DFT results

* ordered Zr$_{0.5}$Ti$_{2.5}$S$_4$ (Cmmm, orthorhombic), uniaxial strain ∥ [001]: +3%: PBEsol density of states within about 0.4 eV of the Fermi level 0.690 states/eV per atom, uniaxial stress, positive in tension 4.349 GPa
* ordered NbWS$_{3.5}$Se$_{0.5}$ (P1, triclinic), Te$_\text{S}$ (site 6 of 7), 1 in every 28 substituted: HSE06+D3(BJ) density of states within about 0.4 eV of the Fermi level 0.336 states/eV per atom